Simulation summary

With PBEsol, we obtain for FeMo3 intermetallic (Fm-3m, #225) (remark: another spin order may be lower) a magnetic moment per formula unit of 1.96 μB. With r²SCAN, we obtain for Mn2CoFe intermetallic (P4/mmm, #123) (remark: doubtful; other calculations of this phase find no net moment) a magnetic moment per formula unit of 7.06 μB.